DFT results

| Compound | Symmetry | Method | Remark | Result |
|---|---|---|---|---|
| YMgScS4 (yttrium magnesium scandium sulfide) | Imma | DFT-r2SCAN | - | volume of the unit cell 647.9 Å³; number of atoms in the cell 28 |
| BaFCl | P4/nmm | optB88-vdW | - | cell volume V (6 atoms) 141.9 Å³ |
| skippenite (Bi2TeSe2) | R-3m | optB86b-vdW | - | conventional cell volume (hexagonal axes) 462.1 Å³; number of formula units Z 3; volume per atom 30.81 Å³ |
| La3O4F | R-3m | DFT-r2SCAN | - | volume of the unit cell (hexagonal axes, 24 atoms) 398.2 Å³ |
| Rh3Pt intermetallic | I4/mmm | DFT-r2SCAN | - | unit-cell volume (8 atoms) 112.8 Å³ |
| Mg6CuZn | I4/mmm | DFT-r2SCAN | - | unit-cell volume 310.1 Å³; number of formula units Z 2 |
| Cs3Sr2CaBr9 (cesium strontium calcium bromide) | P-3m1 | r²SCAN+rVV10 | - | cell volume V 592.4 Å³; number of atoms in the cell 15 |
| BaIr2Ge2 | I4/mmm | r²SCAN+rVV10 | - | unit cell volume 209.1 Å³; number of formula units Z 2 |
| CrPd4 intermetallic | I4/m | MACE-MPA-0 (machine-learned potential) | not the ground state | cell volume (10 atoms) 152.0 Å³; volume per atom 15.20 Å³ |
| CsLuCdBr6 | P312 | MACE-MPA-0 (machine-learned potential) | - | unit cell volume 382.2 Å³; number of formula units Z 1 |
| ordered AlP0.8Sb0.2 | R3m | GFN1-xTB (tight binding) | - | cell volume (hexagonal axes) 661.2 Å³; number of atoms in the cell 30 |
| Ga3AlP3Sb | R3m | PET-OMat-S (machine-learned potential) | - | unit cell volume (hexagonal axes) 550.0 Å³; number of formula units Z 3 |
| ZrCuSn intermetallic | P6_3mc | rSCAN | - | cell volume (6 atoms) 112.5 Å³ |
| Co17Ni12 | I-43m | DFT-r2SCAN | - | unit cell volume 628.7 Å³; number of formula units Z 2 |
| MoSi2-type AlAu2 | - | DFT (LDA) | - | cell volume V (6 atoms) 94.31 Å³; volume per atom 15.72 Å³ |
| SrCdZnSi2 | I-4m2 | DFT-HSE06 | - | volume of the conventional unit cell (10 atoms) 210.6 Å³ |